Formula	Space group	Theory	Vibrational entropy at 50 K [J/(mol K)]	Vibrational entropy at 100 K [J/(mol K)]	Vibrational entropy at 200 K [J/(mol K)]	Vibrational entropy at 298 K [J/(mol K)]	Vibrational entropy at 600 K [J/(mol K)]	Vibrational entropy at 1000 K [J/(mol K)]
Co2GeS4	Fd-3m	r2SCAN	11.2	46.9	124.6	184.1	299.6	387.1
CrNbSe4S	P2_1/m, #11	r²SCAN+rVV10	20.3	69.3	156.8	219.1	336.0	424.2
marcasite-type OsTe2	-	r2SCAN	8.1	32.4	73.5	101.1	152.1	189.9
MgCdZn2Te4	I-42m, #121	r²SCAN+rVV10	61.6	143.2	259.2	334.4	470.4	572.0
ZnScAlO4	Imma, #74	r2SCAN	3.5	19.6	65.1	109.2	212.1	296.1
Ba2MgGe2O7	P-421m	r2SCAN	26	84	188	272	452	598
TlAgZnF6	P-31c	r2SCAN	44.1	106.2	209.7	286.2	433.8	546.3
BaSb	P-62m, #189	r²SCAN+rVV10	20.0	46.2	78.2	97.8	132.2	157.8